AgNiF3 (R-3c) / r2SCAN+U / principal component of the electric field gradient at the fluorine site 8.16 ×10²¹ V/m² / η of the EFG at F 0.34
Zr3Bi (P21/m) / r²SCAN / mean Bader atomic volume of zirconium 21.2 Å3 / mean Bader atomic volume of bismuth 32.9 Å3